Computed values

r²SCAN gives Zn2Ga5Al4 (P-1) a 45 component of the elastic stiffness tensor in Voigt notation of -1.2 GPa, a 46 component of the elastic stiffness tensor in Voigt notation of 0.2 GPa and a 56 component of the elastic stiffness tensor in Voigt notation of -5.5 GPa. r2SCAN+rVV10 predicts that P63/mmc MoSe2(0001) on I4/mmm SnF4(001) has a W_sep of 0.23 J/m^2, a minimum atom–atom distance between film and substrate of 3.07 Å and a dipole-induced potential shift at the interface of -1.83 eV. r²SCAN predicts that Sb₃Te₂ (011̄2) (#166) has a workfunction of 4.3 eV. r2SCAN+rVV10 gives Cs2Y2UTe6 (C2/m) an electron effective mass along the a axis of 3.2 m_0 and a me* along b of 3.9 m_0. OFR2 predicts that AgC₂N₃ (#62) has a theoretical largest spacing between adjacent energy levels near the Fermi level of 3.521 eV and a theoretical energy of the lowest unoccupied state relative to the highest occupied state of 3.521 eV. PET-MAD-S 1.6 (machine-learned potential) gives Sc₂InAl₂N₅ (#166) ((0001)-plane biaxial strain: -1.2%) a cell volume per atom of 10 Å³ per atom. r2SCAN+U+rVV10 gives Tl2SnVBr6 (P21/c) an E_f of -1.0 eV/atom. HSE predicts that Si on Al's site in Al2SbAs (P-4m2) has a (+1/0) charge transition level above the VBM of 1.36 eV and a (+1/0) charge transition level below the CBM of 0.02 eV.